DFT results

PBEsol on HSE06 bands + spin-orbit coupling gives Al3AsSb2 (space group No. 156) (under an applied pressure of 0.5 GPa) an electron mobility at 300 K (mean over directions) of 2634 cm²/(V s), an electron mobility at 300 K (in the basal plane) of 2883 cm²/(V s), an electron mobility at 300 K (along c) of 2136 cm²/(V s), a hole mobility at 300 K (mean over directions) of 762.0 cm²/(V s), a hole mobility at 300 K (in the basal plane) of 1053 cm²/(V s) and a hole mobility at 300 K (along c) of 180.0 cm²/(V s).
PBEsol on HSE06 bands + spin-orbit coupling predicts that InGaSSe (space group No. 160) (biaxial ε_∥ = -2%, (0001) plane) has an electron mobility at 300 K (mean over directions) of 244.4 cm²/(V s), an electron mobility at 300 K (in the strained plane, on average) of 234.2 cm²/(V s), an electron mobility at 300 K (normal to the strained plane) of 265.0 cm²/(V s), a hole mobility at 300 K (mean over directions) of 48.70 cm²/(V s), a hole mobility at 300 K (in the strained plane, on average) of 47.07 cm²/(V s) and a hole mobility at 300 K (normal to the strained plane) of 51.96 cm²/(V s).
PBEsol on HSE06 bands + spin-orbit coupling gives Ba3As2 (space group No. 164) an electron mobility at 300 K (mean over directions) of 72.02 cm²/(V s), an electron mobility at 300 K (in the basal plane) of 73.59 cm²/(V s), an electron mobility at 300 K (along c) of 68.89 cm²/(V s), a hole mobility at 300 K (mean over directions) of 48.83 cm²/(V s), a hole mobility at 300 K (in the basal plane) of 25.39 cm²/(V s) and a hole mobility at 300 K (along c) of 95.69 cm²/(V s).
PBEsol on HSE06 bands + spin-orbit coupling gives NaLi2Sb (space group No. 225) an electron mobility at 300 K (mean over directions) of 184.7 cm²/(V s) and a hole mobility at 300 K (mean over directions) of 117.7 cm²/(V s).